Calculations on Y2Pd3AgSi4 (P-4m2) with r2SCAN yield a bulk modulus of 134 GPa.